DFT results

orthorhombic YNiSn2 in Immm; r2SCAN meta-GGA; energy above the ground-state hull 32 meV atom⁻¹; atomisation energy per atom 4.39 eV/atom; density of states at the Fermi level 0.40 per eV per atom; band-structure Sommerfeld coefficient γ_band 3.76 mJ/(mol K²); theoretical density 7.40 g cm⁻³; ΔHf (incl. SOC) -0.568 eV/atom
CrRh2 in P63/mmc, (0001) surface, 19.1 Å film; PBEsol+DMFT; Sommerfeld coefficient γ 7.965 mJ/(mol K²)
monoclinic Tl3AmS3 in P21/m; r²SCAN+rVV10; energy above the ground-state hull 4 meV atom⁻¹; atomisation energy per atom 3.71 eV/atom; density of states at the Fermi level 0.39 per eV per atom; band-structure Sommerfeld coefficient γ_band 6.44 mJ/(mol K²); theoretical density 7.76 g cm⁻³; ΔHf (incl. SOC) -0.969 eV/atom
hexagonal Ba3MgIr2O9 in P63/mmc; r2SCAN meta-GGA; phonon contribution to the entropy (T = 50 K) 32 J/(mol K); phonon contribution to the entropy (T = 100 K) 105 J/(mol K); phonon contribution to the entropy (T = 200 K) 243 J/(mol K); phonon contribution to the entropy (T = 298 K) 356 J/(mol K); phonon contribution to the entropy (T = 600 K) 590 J/(mol K); phonon contribution to the entropy (T = 1000 K) 772 J/(mol K)